Computed values

formula & symmetry & system & theory & remark & result & observed \\
\hline
tetragonal Ga$_2$SbSe$_4$ & P4/nnc & - & r2SCAN+rVV10 with HSE06 band edges & - & p-type limit of E$_F$ − E$_V$ 0.42 eV; n-type doping limit (E$_{CBM}$ − E$_F$) 1.01 eV & - \\
BeSe (110) [F$\bar{4}$3m] grown on Al$_2$O$_3$ (01$\bar{1}$2) [R$\bar{3}$c] & - & - & r2SCAN+rVV10 & - & ideal work of separation (W$_{sep}$) 0.532 J m⁻²; minimum distance across the interface d$_{min}$ 1.61 angstrom; dipole-induced potential shift at the interface 1.27 eV & - \\
monoclinic Y$_2$TcRuBeB$_3$ & Pc & (101) surface plane & DFT-r2SCAN & - & γ$_{surf}$ 2.14 J m⁻² & - \\
orthorhombic Sr$_4$N$_2$S & Cmcm & - & r2SCAN shifted to the HSE06 gap & - & calculated absorption onset energy minus bandgap 0.33 eV; direct optical absorption onset E$_{onset}$ at 10 μm⁻¹ 2.24 eV; α$_{dir}$(589 nm) 5.3 per μm; ideal solar cell efficiency η (thickness L = 0.5 μm, direct absorption) 21.8 % & - \\
orthorhombic SnPbGe$_4$Si$_{10}$ & Amm2 & biaxial ε$_∥$ = -0.75%, (010) plane & DFT-r2SCAN & doubtful & conduction-band effective mass 0.25 m_0 & - \\
orthorhombic ScCoB$_2$ & Pnma & - & DFT-r2SCAN & - & C$_{11}$ 357 GPa; C$_{12}$ 64.7 GPa; C$_{13}$ 160 GPa; C$_{22}$ 440 GPa; C$_{23}$ 126 GPa; C$_{33}$ 324 GPa & - \\
trigonal BaSb(PO$_4$)$_2$ & P$\bar{3}$ & - & DFT-r2SCAN & - & T$_N$ 4.1 K; magnetic transition temperature from mean-field theory (MFT) 5.0 K; Curie–Weiss temperature -0.65 K; bandwidth of spin-wave excitations 3.1 meV & - \\
Sn3Te4 & R-3m & - & r2SCAN+rVV10 & - & phonon mean free path at 50% cumulative lattice thermal conductivity at 300 K (BTE, r2SCAN) 18.2 nm; fractional four-phonon contribution to the inverse lifetime of heat-carrying phonons at 300 K from Boltzmann transport theory at the r2SCAN level 9.0 % & - \\
orthorhombic TiNbO$_4$ & Pmma & (100) surface plane, 7.8 Å thick film & DFT-r2SCAN & - & γ$_{surf}$ 0.54 J m⁻² & - \\
In3Ga3Sn & R-3 & - & DFT-r2SCAN & - & (ρλ)_max (worst transport axis) 16.6 ×10⁻¹⁶ Ω m² & - \\
NaTaO3 & Cmmm & - & HSE03 & - & calculated E$_g$ 3.53 eV & NaTaO3 (perovskite, Pnma): band gap = 4.0 eV (approximate) \\
Rh(111) on Na2O(111) (antifluorite structure) & - & - & r2SCAN+rVV10 with HSE06 band edges & - & n-type Schottky barrier height 2.57 eV & - \\
triclinic Rb$_2$AgAsS$_4$ & P$\bar{1}$ & negative charge carriers (e⁻) & r2SCAN + spin-orbit coupling & - & maximum power factor per unit relaxation time (PF/τ) at 300 K 4.5 ×10¹⁰ W/(m K² s); maximum power factor per unit relaxation time (PF/τ) at 600 K 13 ×10¹⁰ W/(m K² s); maximum power factor per unit relaxation time (PF/τ) at 900 K 21 ×10¹⁰ W/(m K² s) & - \\
triclinic KHfCl$_{14}$ & P1 & - & r2SCAN+rVV10 & - & effective hole mass 2° away from the [01$\bar{1}$] direction 2.4 m_0; effective hole mass 20° away from the [1$\bar{1}$$\bar{1}$] direction 9.9 m_0; effective mass of holes at 30° to the bc-plane normal 28 m_0 & - \\
tetragonal LiAgB$_2$S$_4$ & I$\bar{4}$ & - & MACE-MPA-0 (machine-learned potential) & - & frequency of the lowest Γ-point optical mode (negative values denote imaginary frequencies) 83.07 cm^-1 & - \\
hexagonal Zr$_6$FeAu$_2$ & P$\bar{6}$2m & - & DFT-r2SCAN & - & avg. Bader charge (Zr) 1.04 e; avg. Bader charge (Fe) -2.05 e; avg. Bader charge (Au) -2.08 e & - \\
tetragonal Sr$_2$Au$_4$In$_2$Al & I4/mmm & - & DFT-r2SCAN & - & avg. Bader charge (Sr) 1.45 e; avg. Bader charge (Au) -1.20 e; avg. Bader charge (In) 0.11 e; avg. Bader charge (Al) 1.68 e & - \\
monoclinic LaPSe$_4$ & P2$_1$/m & - & r2SCAN+rVV10 & - & E$_{hull}$ 37 meV/atom; cohesive energy of the solid 4.16 eV atom⁻¹; ρ 4.69 g/cm^3 & - \\
tetragonal MgZn$_2$S$_2$Se & I$\bar{4}$m2 & - & DFT-PBEsol & - & frequency of the lowest Γ-point optical mode (negative values denote imaginary frequencies) 74.70 cm^-1; one-third of the trace of the high-frequency dielectric tensor 5.714; κ$_l$,avg (300 K) 12.43 W m-1 K-1; phonon thermal conductivity κ$_{ph}$ in the plane normal to c at 300 K 13.85 W m-1 K-1; directionally averaged lattice thermal conductivity at 300 K without isotope scattering 12.83 W m-1 K-1; n$_{avg}$ (long-wavelength limit, mean over directions) 2.390 & - \\
Al5P2As3 & I-4m2 & -2% biaxial strain in the (110) plane & DFT-r2SCAN & - & relative change in the (110) interplanar spacing 1.876 % & - \\
orthorhombic Pt$_5$Ga$_2$Al & Pbam & - & DFT-r2SCAN & - & bare intraband plasma frequency ħω_p 3.81 eV; minimum principal-axis bare plasma energy ħω_p,min 3.34 eV; lowest plasmon energy 18.23 eV; plasmonic FOM (−Re ε/Im ε) at 633 nm 0.24; solar absorptance of an opaque sample 40 %; fraction of daylight transmitted by a 10-nm-thick film 22 % & - \\
In2GeTe & I-42d & - & AFQMC on cohesion (with the RPA's size correction) & - & AFQMC cohesive energy 3.10 eV atom⁻¹; ratio of the correlation contribution to the total cohesive energy 46.9 % & - \\
orthorhombic Sr$_2$GaSn$_3$ & Pmm2 & - & DFT-r2SCAN & - & bare intraband plasma frequency ħω_p 4.57 eV; minimum principal-axis bare plasma energy ħω_p,min 3.39 eV; lowest plasmon energy 11.35 eV; solar absorptance of an opaque sample 47 %; fraction of daylight transmitted by a 10-nm-thick film 30 %; width of the hyperbolic frequency range 0.00 eV & - \\
corundum-type Rh$_2$O$_3$ & - & - & DFT-PBE & - & volume per atom 10.8 Å^3/atom & - \\
orthorhombic La$_3$BiS$_6$ & Cmc2$_1$ & - & r2SCAN+rVV10 shifted to the HSE06 gap & - & static refractive index n(0) 2.61; ε$_∞$ 6.81; refractive index n (λ = 589 nm) 2.86; long-wavelength Δn 0.192; double refraction for 589 nm light 0.280; direct optical absorption onset E$_{onset}$ at 1 μm⁻¹ 2.59 eV & - \\
hexagonal W$_5$N$_6$ & P6$_3$/mcm & - & DFT-r2SCAN & - & CIE 1976 lightness 75; a* coordinate in CIELAB color space -1; yellowness (b*) 4; C* (CIELAB color) 4 & - \\
cubic Gd$_3$AlO & Pm$\bar{3}$m & - & DFT-r2SCAN & - & bare intraband plasma frequency ħω_p 1.77 eV; lowest plasmon energy 9.22 eV; plasmonic FOM (−Re ε/Im ε) at 633 nm 0.32; solar absorptance of an opaque sample 44 %; fraction of daylight transmitted by a 10-nm-thick film 26 %; mean imaginary dielectric constant ε₂ due to interband transitions at wavelengths of 800 to 2500 nm 30 & - \\
orthorhombic TiVCr & Imma & - & DFT-r2SCAN & - & width of the hyperbolic frequency range 0.00 eV; mean imaginary dielectric constant ε₂ due to interband transitions at wavelengths of 800 to 2500 nm 48 & - \\
trigonal Sr$_3$P$_2$O$_2$S$_6$ & P$\bar{3}$m1 & - & r2SCAN + spin-orbit coupling & - & energy separation of the spin-split valence bands 0.00 meV; VB spin-splitting coefficient α 0.00 eV Å; spin splitting of the conduction band 0.00 meV; conduction-band spin-splitting constant α 0.00 eV Å & - \\
hexagonal Mg$_2$RuAl$_3$ & P6$_3$/mmc & - & DFT-r2SCAN & - & magnitude of e²qQ/h at the Ru site 15.7 MHz; highest Ru NQR frequency 4.72 MHz; EFG V$_{zz}$ (Al) 2.82 ×10²¹ V/m²; EFG asymmetry (Al) 0.57; magnitude of e²qQ/h at the Al site 10.0 MHz; highest Al NQR frequency 2.84 MHz & - \\
R-3m Ti5Al2C3(0001) on C2/m As2Te3(100) & - & - & r2SCAN+rVV10 & - & minimum distance across the interface d$_{min}$ 2.56 angstrom; dipole-induced potential shift at the interface 0.0622 eV & - \\
2D heterostructure BiTeI/W$_{0.25}$Mo$_{0.75}$Se$_2$ & - & - & HSE06 with r2SCAN's spin-orbit shift & - & calculated band gap of W0.25Mo0.75Se2 1.78 eV; calculated band gap of BiTeI 1.17 eV & - \\